C6H4N2Se (#14) | r²SCAN+rVV10 | average net Bader charge per C atom 0.27 e | average net Bader charge per H atom 0.09 e | average net Bader charge per N atom -1.30 e | average net Bader charge per Se atom 0.59 e
GaNaOSe (#26) | DFT (r2SCAN) | hole effective mass along the a axis 0.60 mₑ | c-axis hole mass m_h,c 2.3 mₑ | hole effective mass along the b axis 2.9 mₑ
PtCo5Se12 (#12) | r²SCAN+rVV10 | bulk resistivity times mean free path along the axis where the product is largest 70.6 ×10⁻¹⁶ Ω m²
Al2Pt5Sc (#139) | DFT (PBEsol) | lowest zone-centre optic mode frequency (negative when imaginary) 77.57 cm^-1
F-43m ZnSe(100)/P42/mnm TiO2(100) | r²SCAN+rVV10 | work of separation (WoS) 0.278 J m⁻² | minimum interfacial distance 2.10 Å | interface dipole potential step ΔV 0.250 eV
Mo2WC3 (#187) | DFT (r2SCAN) | compression modulus 377 GPa
OsY4Br4 (#15) | r²SCAN+rVV10 | ΔE_f -1.46 eV atom⁻¹
InPd5 (#187) | DFT (PBEsol) | lowest zone-centre optic mode frequency (negative when imaginary) 45.28 cm^-1 | phonon resistivity ρ_ph perpendicular to c at T = 300 K 24.34 μΩ·cm | phonon-limited resistivity along the c axis at 300 K 49.40 μΩ·cm | electron-phonon mass enhancement parameter λ 0.391 | electronic MFP λ_e (T = 300 K) 5.416 nm
SnBeAsP (#9), (110) face | DFT (r2SCAN) (remark: may be polar) | specific surface energy 0.98 J m⁻²
MnCa3N3 (#63), temp. 600 K | DFT (r2SCAN) | κ_ph 3.8 W/mK | isotopically pure lattice thermal conductivity 3.8 W/mK | phonon thermal conductivity κ_ph in grains of size 100 nm 3.0 W/mK | lattice thermal diffusivity (D_lat) 1.5 mm²/s | heat capacity at constant volume (C_v) 2.56 MJ/(m³ K) | anharmonic phonon line width in % of frequency (heat-capacity-weighted average) 3.7
Ho2CuS2O14Te2 (#2) | DFT (r2SCAN) | elastic constant C24 -0.8 GPa | elastic constant C25 -5.8 GPa | elastic constant C26 -2.3 GPa | elastic constant C34 -0.4 GPa | elastic constant C35 -3.3 GPa | elastic constant C36 12.4 GPa
ZnCuIrMn (#216) | PET-OMat-S (machine-learned potential) (remark: not the ground state) | lowest zone-centre optic mode frequency (negative when imaginary) 128.8 cm^-1
A15 AlMo3 (#223), (111) face, outermost layer Al, subsurface 3 Mo | DFT (r2SCAN) | electron work function 4.21 eV
BaWTeO5F2 (P21/c), Cl on O's site, site 4e at 0.27 0.74 0.77 | r²SCAN with HSE06 band edges | ZPL energy for hole capture by the 0 charge state 2.97 eV | relaxation energy E_rel (hole capture, initial charge 0) 0.97 eV | average phonon energy for hole capture in charge state 0 72 meV | HR factor S, lower limit (h⁺ capture, charge state 0) 13.4 | classical barrier for nonradiative hole capture in charge state 0 1.04 eV | PL band maximum ħω_max for radiative capture of a VBM hole in charge state 0 2.00 eV
HfNbMn4Al2 (P4/mmm) | DFT (r2SCAN) | volume per atom 15.3 A^3/atom
BaLiBS3 (#14), positive charge carriers (holes) | r²SCAN + spin-orbit coupling | Seebeck coefficient α for a doping density of 1e+18/cm³ at 300 K 555 μV K⁻¹ | Seebeck coefficient α for a doping density of 1e+19/cm³ at 300 K 358 μV K⁻¹ | Seebeck coefficient α for a doping density of 1e+20/cm³ at 300 K 171 μV K⁻¹ | Seebeck coefficient α for a doping density of 1e+21/cm³ at 300 K 46 μV K⁻¹